Simulation summary

Interstitial O in BaZrO₃ (R-3c) (in the growth that favours it most) was studied in r2SCAN with HSE06 band edges (remark: further charges may be stable), where its energy of formation for net charge 0 with the electron chemical potential at the VBM equals 2.08 eV, its energy of formation for net charge -1 with the electron chemical potential at the VBM equals 4.73 eV and its energy of formation for net charge -2 with the electron chemical potential at the VBM equals 7.13 eV.
Within r2SCAN+rVV10, Ba₂SiSe₂S₂ (P2₁/m) is found to have an elastic tensor component C46 of -2.0 GPa.